Q: What does DFT (r2SCAN) give for Na3Y3C2Cl4 (P-3m1)?
A: The magnetic moment is 0.00 μB/formula unit.

Task: estimate the DFT (r2SCAN) result for RaGeO₃ (R-3m, No. 166).
Answer: magnetic moment 0.00 μB/formula unit

Q: What does DFT (r2SCAN) give for HgSnAs₂ (Pmma, No. 51)?
A: The magnetic moment is 0.00 μB/formula unit.

Q: What does DFT-PBEsol give for NdPO₄ (neodymium(III) phosphate) (C222, No. 21) (remark: 4f moments left out)?
A: The magnetic moment is 0.00 μB/formula unit.